Calculated properties

Task: estimate the r2SCAN meta-GGA result for SrNi5Ge2P (No. 63).
Answer: density 7.14 g/cm³, energy above competing phases 12 meV/atom, cohesive energy 4.55 eV/atom and states at Fermi level 0.51 per eV per atom

Task: estimate the r2SCAN, from the optical spectrum result for NaHg (No. 221).
Answer: plasma energy of the free electrons 7.29 eV

Task: estimate the r2SCAN+rVV10 result for Sr2SiAs2F2 (No. 115).
Answer: calculated band gap 0.26 eV

Q: What does LAK give for VWCN (No. 160)?
A: The density of states within about 0.2 eV of the Fermi level is 0.431 states/eV per atom and the mean Fermi velocity is 4.551 10⁵ m/s.

Task: estimate the r2SCAN meta-GGA result for LaZn (No. 221) (remark: without LO-TO splitting).
Answer: top optical phonon 117 cm-1

Task: estimate the DD-r2SCANH with spin-orbit coupling result for CaTeO3 (No. 14).
Answer: excess of the least direct gap over the band gap by DD-r2SCANH 0.00 eV

Task: estimate the r2SCAN+rVV10 result for MnSbS2Cl (No. 62).
Answer: lead of parallel spins over the best other order -67.3 meV per magnetic atom

Q: What does PBE+D3(BJ) give for ordered TlTe0.125S0.375Se0.5 (No. 156)?
A: The calculated band gap is 0.00 eV.

Task: estimate the r2SCAN+rVV10 result for PbPo (Fm-3m).
Answer: density 9.54 g/cm³, energy above competing phases -143 meV/atom and cohesive energy 3.11 eV/atom
As measured, it has a density of 9.6 g/cm³ (halite).

Task: estimate the r2SCAN meta-GGA result for Rh2Ir7C (R3m).
Answer: net moment 0.00 μB/atom

Q: What does r2SCAN meta-GGA give for K2S3 (Cmc21)?
A: The electronic permittivity is 3.87.

Task: estimate the G0W0 from r2SCAN result for TlRa2TaO6 (No. 225) (start: r²SCAN).
Answer: least direct gap by G0W0 from r2SCAN 4.01 eV and excess of the least direct gap over the band gap by G0W0 from r2SCAN 0.09 eV

Q: What does WC give for ordered Hf0.5Zr0.5O2 (No. 59) (uniaxially strained by +2% along [010])?
A: The calculated band gap is 4.06 eV.

Task: estimate the r2SCAN meta-GGA result for ScFeH3 (No. 221).
Answer: volume 7.6 Å³/atom

Task: estimate the r2SCAN meta-GGA result for Ni9H (I-4m2).
Answer: largest atomic moment 0.84 μB, magnetisation 0.74 T, size of the spin polarisation at Fermi level 77 % and lead of parallel spins over the best other order 13 meV per magnetic atom

Task: estimate the r2SCAN meta-GGA result for Co9Pt (No. 38).
Answer: density 10.75 g/cm³, cohesive energy 4.83 eV/atom and states at Fermi level 0.74 per eV per atom

Q: What does DFT (PBE) give for rock-salt HfN (Fm-3m) (at 3 GPa)?
A: The density of states within about 0.2 eV of the Fermi level is 0.302 states/eV per atom and the mean Fermi velocity is 11.02 10⁵ m/s.

Q: What does SCAN give for RbPbI2Br (No. 123) (under 1 GPa)?
A: The calculated band gap is 1.37 eV.

Task: estimate the PET-OMat-S (machine-learned potential) result for RuNiAg2 (P4/mmm).
Answer: energy of formation 0.48 eV/atom

Task: estimate the r2SCAN meta-GGA result for LiBaAs (P-6m2).
Answer: net moment 0.00 μB/atom

Task: estimate the DFT (PBE) result for KAlSiS4 (No. 82).
Answer: density 2.05 g/cm³, energy above competing phases 6 meV/atom and cohesive energy 4.02 eV/atom

Task: estimate the r2SCAN meta-GGA result for Cu2B2S3 (No. 12).
Answer: net moment 0.00 μB/atom

Task: estimate the DFT-LDA result for NaTiS2 (R-3m).
Answer: lowest optical phonon at the zone centre (negative if imaginary) 159.6 cm⁻¹

Task: estimate the r2SCAN meta-GGA result for Th5Sn3 (P63/mcm).
Answer: density 10.06 g/cm³, energy above competing phases 10 meV/atom, cohesive energy 5.49 eV/atom and states at Fermi level 0.55 per eV per atom